DFT results

With DFT-r2SCAN, we obtain for the (100) surface of Pt4AlGe2Si [P21] an E_surf of 1.02 J/m2.